orthorhombic Sr2MgRh2 (Immm)
functional: r2SCAN meta-GGA
E_hull: 9 meV per atom
cohesion energy: 3.55 eV/atom
D(EF): 0.40 per eV per atom
bare Sommerfeld coefficient: 4.75 mJ/(mol K²)
crystallographic density Dx: 5.64 g/cc

trigonal Ca2SnSe3 (P-3m1)
functional: r2SCAN+rVV10
heat capacity at 50 K and constant volume: 59.4 J/(mol K)
heat capacity at 100 K and constant volume: 111.0 J/(mol K)
heat capacity at 200 K and constant volume: 138.0 J/(mol K)
heat capacity at 298 K and constant volume: 144.0 J/(mol K)
heat capacity at 600 K and constant volume: 148.2 J/(mol K)
heat capacity at 1000 K and constant volume: 149.4 J/(mol K)

Ge0.37As0.3S0.33 glass
functional: r2SCAN+rVV10
remark: a learned potential made the glass
phonon contribution to the entropy at 300 K: 4.07 k_B per atom
vibrational zero-point energy: 34.5 meV per atom

zircon scandium vanadate (ScVO4)
functional: PET-OMAD-S (machine-learned potential)
αV/3 (300 K): 5.708 ppm/K
Grüneisen γ(300 K): 0.982
Cp(300 K): 111.60 J/(mol K)
entropy at 298.15 K: 112.20 J/(mol K)
lab value: linear thermal expansion coefficient 3.9 10⁻⁶/K (zircon, along a, 293 to 1473 K, high-temperature XRD)